Simulation summary

Q: What does DFT-r2SCAN give for ScZrCoSi2 (C2/m)?
A: The magnetisation μ0M is 0.074 T and the spin polarization at EF is 27 %.

Task: estimate the DFT-r2SCAN result for monoclinic Ba2Ga2Mg3 (No. 12).
Answer: magnetisation μ0M 0.022 T and spin polarization at EF 16 %

Task: estimate the DFT-r2SCAN result for hexagonal Fe6GeMn (No. 187).
Answer: magnetisation μ0M 1.24 T and spin polarization at EF -7 %

Q: What does DFT-r2SCAN give for trigonal F6KLiTc (No. 163)?
A: The magnetisation μ0M is 0.25 T.

Q: What does r2SCAN+U give for triclinic NiO12Pu3Tl2 (No. 2)?
A: The magnetisation μ0M is 0.23 T.

Q: What does r2SCAN+U give for trigonal CrMoO6Y (No. 163)?
A: The magnetisation μ0M is 0.32 T.

Task: estimate the DFT-r2SCAN result for Ca3EuN2I2 (P3m1).
Answer: magnetisation μ0M 0.44 T

Q: What does r2SCAN+U+rVV10 give for rhombohedral Ag2Cl6Mn (No. 148)?
A: The magnetisation μ0M is 0.18 T.

Q: What does r2SCAN+U give for tetragonal BiMnO6Ru (No. 102)?
A: The magnetisation μ0M is 0.21 T and the spin polarization at EF is 38 %.

Task: estimate the DFT-r2SCAN result for orthorhombic AlFe6Ge (No. 65).
Answer: magnetisation μ0M 1.78 T and spin polarization at EF 19 %

Task: estimate the r2SCAN+U result for monoclinic Cl7Cs2U (No. 15).
Answer: magnetisation μ0M 0.034 T

Task: estimate the DFT-r2SCAN result for orthorhombic TiZnZr4 (No. 65).
Answer: magnetisation μ0M 0.27 T and spin polarization at EF 14 %

Task: estimate the r2SCAN+U result for triclinic F2O4V3 (No. 2).
Answer: magnetisation μ0M 0.61 T and spin polarization at EF 100 %

Task: estimate the DFT-r2SCAN result for orthorhombic NiPuS3Tl (No. 63).
Answer: magnetisation μ0M 0.25 T and spin polarization at EF 100 %

Task: estimate the DFT-r2SCAN result for monoclinic EuLiO8W2 (No. 13).
Answer: magnetisation μ0M 0.47 T

Task: estimate the DFT-r2SCAN result for rhombohedral CuFe6Pd12 (No. 148).
Answer: magnetisation μ0M 1.01 T and spin polarization at EF -54 %

Q: What does DFT-r2SCAN give for monoclinic Ir2Ni2W (No. 12)?
A: The magnetisation μ0M is 0.13 T and the spin polarization at EF is -32 %.

Q: What does r2SCAN+rVV10 give for monoclinic BaCuSr (No. 6)?
A: The magnetisation μ0M is 0.009 T and the spin polarization at EF is 5 %.

Q: What does DFT-r2SCAN give for rhombohedral Fe9Ti2Y (No. 166)?
A: The magnetisation μ0M is 1.23 T and the spin polarization at EF is -32 %.

Q: What does r2SCAN+U give for cubic F6MnRb2Sr (No. 225)?
A: The magnetisation μ0M is 0.33 T.

Q: What does DFT-r2SCAN give for monoclinic La2LiO6Tc (No. 14)?
A: The magnetisation μ0M is 0.19 T.

Task: estimate the r2SCAN+U result for K3Ti8O17 (Cm).
Answer: magnetisation μ0M 0.032 T